First-principles data

Crystal  Space group  System  Method  Result
Cu3PSe3S  Cm, no. 8  -  DFT (r2SCAN)  stiffness coefficient c11 121 GPa; stiffness coefficient c12 39.9 GPa; stiffness coefficient c13 64.3 GPa; stiffness coefficient c22 127 GPa; stiffness coefficient c23 64.3 GPa; stiffness coefficient c33 100 GPa
Lu2ZrO5  Cmcm  O vacancy, site 8f at 0 0.05 0.62  r²SCAN with HSE06 band edges  spectral width of the emission at T = 300 K (h⁺ capture, initial q = +1) 0.66 eV
Ca2Pt4InAl3  P-4m2  -  DFT (r2SCAN)  ε2^inter(3 eV) 5.3; ε2^inter(5 eV) 6.0
Ta6CN2  P-31m, no. 162  -  DFT (r2SCAN)  Vzz at the Ta nucleus -19.4 ×10²¹ V/m²; (Vxx − Vyy)/Vzz at the Ta site 0.21; modulus of the tantalum nuclear quadrupole coupling e²Qq/h 1484 MHz; highest-frequency Ta NQR line 316 MHz; Vzz at the C nucleus -0.03 ×10²¹ V/m²; Vzz at the N nucleus -0.09 ×10²¹ V/m²